DFT results

GGA-PBEsol predicts that monoclinic Pt<sub>5</sub>Ni<sub>7</sub> (Cm) has a mean distance between the nickel site and the 12 closest atoms of 2.580 angstrom.